Within RPA@r²SCAN, IrRhIn2 in P4/mmm, No. 123 is found to have an energy of mixing from RhIn and IrIn in the Pm-3m structure of 5.646 meV/atom.